Ru4IrGa5 (P4/mmm), 99Ru Mössbauer spectrum by r²SCAN -> average isomer shift relative to Ru metal -0.59 mm/s